Simulation summary

HSbTe$_2$ (space group #12)
functional: PET-OMat-S+D3(BJ) (machine-learned potential)
lowest optical phonon at the zone centre (negative if imaginary): 35.66 cm⁻¹